First-principles data

With r2SCAN+rVV10, we obtain for BaAu4Sb4 (P42/n) an energy above the convex hull of 108 meV per atom, a cohesive energy of 3.47 eV/atom, a Fermi-level density of states of 0.30 per eV per atom, a bare Sommerfeld coefficient of 6.30 mJ/(mol K²), a mass per unit volume of 9.80 g/cm³ and an E_form (SOC) of -0.280 eV/atom. With PBEsol+DMFT, we obtain for Nb7Mo (P4/mmm) a Sommerfeld coefficient of 24.896 mJ/(mol K²).